Simulation summary

formula	space group	case	method	remark	result
Y2Pd3ZnSi4	P-4m2	+2% biaxial strain parallel to (001)	r²SCAN	-	density of states within about 0.2 eV of the Fermi level 0.281 states/eV per atom; energy relative to the unstrained cell 5.121 meV/atom; mean in-plane stress, positive in tension 2.596 GPa
CaPd2Zn	R-3m	-	r²SCAN	metallic, and in good metals electrons carry most of the heat	bulk over shear modulus 2.16; longitudinal sound speed 3.70 km/s; transverse sound speed 1.98 km/s; mean sound speed 2.21 km/s; Debye temperature 244 K; minimum lattice thermal conductivity 0.59 W/(m K)
Ta3VC4	Pm-3m	-	r²SCAN	-	theoretical band gap 0.00 eV
SrCuMnS3	P21/m	-	r²SCAN	-	states at the Fermi level 0.40 per eV per atom
Al2GeTe	I-42d	-	r²SCAN	-	density 3.95 g/cm³; energy above competing phases -5 meV/atom; cohesive energy 3.60 eV/atom
Ca3PdAl3	C2/m	-	r²SCAN	-	permittivity at 633 nm (ε1) -9.9; permittivity at 633 nm (ε2) 12
FeSn2	Fm-3m	-	r²SCAN	-	wavelength (dip in reflectance) 560 nm; reflectance (dip in reflectance) 56 %
Nb3Au2	I4/mmm	(001) slab	r²SCAN+rVV10	-	work function 4.82 eV
Ca2AlO4	I4/mmm	-	HSE	-	theoretical gap of one spin 6.48 eV
SrCu2	P6/mmm	lattice parameters set to SrZn2 values	SevenNet-0 (machine-learned potential)	-	lowest optical phonon at the zone centre (negative if imaginary) 69.40 cm⁻¹
SrO2	Immm	-2% strain applied along the [100] axis	MGGAC	-	theoretical band gap 3.00 eV
MgGe2O5	P-1	-	r²SCAN	-	energy above hull 33 meV/atom; cohesive energy 5.08 eV/atom; density 5.11 g/cm³
Li4OI2	I4/mmm	-	the RPA on parting layers (on PBEsol's orbitals, with r²SCAN+rVV10's spacing and relaxation)	-	exfoliation energy by the RPA 11.9 meV/Å²
Fe5Sb(PO4)6	P1	-	r²SCAN+U	-	energy above hull 23 meV/atom; density 3.64 g/cm³; formation energy with spin-orbit coupling -2.161 eV/atom
Zr2Rh4Pd2B	I4/mmm	-	r²SCAN	-	elastic constant (C11) 360 GPa; elastic constant (C12) 127 GPa; elastic constant (C13) 170 GPa; elastic constant (C33) 320 GPa; elastic constant (C44) 87.8 GPa; elastic constant (C66) 73.2 GPa
wurtzite AlN	P63mc	Li on Al's site next to interstitial H	HSE	-	net spin moment (charge 0) 1 μB; net spin moment (charge -1) 0 μB; net spin moment (charge -3) 0 μB
Ba6CmO8	Fm-3m	-	r²SCAN	-	mean electron mass 3.80 m_e
ordered InSe1.25S0.75	Cm	Cm ordered phase, 52% dissimilar pairs	MACE-MPA-0+D3(BJ) (machine-learned potential)	-	energy relative to the Cm order with 44% unlike pairs -9.611 meV/atom
Ca2Pd2Al	Fdd2	-	r²SCAN	-	mean Bader charge (Ca) 1.36 e; mean Bader charge (Pd) -1.83 e; mean Bader charge (Al) 0.93 e
GaAlS3	Cmc21	-	r²SCAN with spin–orbit coupling	-	valence spin splitting 3 meV; conduction spin splitting 0.00 meV
Sr2FeGeO6	Fm-3m	-	r²SCAN+U	-	permittivity at 633 nm (ε1) 2.4; permittivity at 633 nm (ε2) 1.4
CsIn3Br4	Cmmm	-	rev-vdW-DF2	doubtful	mean electron mass 0.38 m_e
film of δ-Ni2Si(101) on orthorhombic BaI2(001)	-	-	r²SCAN+rVV10	-	shortest distance across 2.47 Å; interface dipole 1.37 eV
film of trigonal SiTe2(10-10) on zinc-blende ZnTe(110)	-	-	r²SCAN+rVV10	this method failed a lab check: work of separation	work of separation 0.16 J/m²